First-principles data

r2SCAN predicts that Na2AgI4 (C2/m) has a density of 4.31 g/cm³, an energy above competing phases of 48 meV/atom and a cohesive energy of 2.32 eV/atom. r2SCAN gives CuNbCl6 (R-3) a density of 3.39 g/cm³, an energy above competing phases of 25 meV/atom and a cohesive energy of 3.53 eV/atom. r2SCAN+rVV10 gives 3R-Ta2CS2 a density of 9.12 g/cm³, a cohesive energy of 7.19 eV/atom and a states at Fermi level of 0.27 per eV per atom. r2SCAN gives Y2MgAgPb2 (Immm) (no spin) a density of 7.81 g/cm³ and a states at Fermi level of 0.456 per eV per atom.